First-principles data

We ran PBEsol on SrCuH3 (Cmc21, #36) (at 5 GPa) and found that its lowest optical phonon at the zone centre (negative if imaginary) is 111.6 cm⁻¹.
We ran r²SCAN on Rb3In3SnO8 (R-3m, #166) and found that its energy above hull is 1 meV/atom, its cohesive energy is 4.16 eV/atom, its density is 5.77 g/cm³ and its formation energy with spin-orbit coupling is -1.798 eV/atom.
Measurements on Yb2Ti2O7 (Fd-3m) find a = 10.03 Å (pyrochlore). When pyrochlore ytterbium titanate is calculated with vdW-DF-cx, the lattice constant a is 10.017 Å.
We ran HSE06 on LiCaSnCl5 (P1, #1) and found that its calculated least direct gap is 4.33 eV and its calculated band gap with spin-orbit coupling is 4.25 eV.